We ran r²SCAN on wurtzite aluminum nitride (under biaxial strain of -1.6% in the (11-20) plane) and found that its εzz (z normal to the (11-20) plane) is 1.056 %.
We ran HSE06 on SrHOCl (P63mc) (+2.25% biaxial strain in the (11-20) plane) and found that its εzz (z normal to the (11-20) plane) is -1.542 %.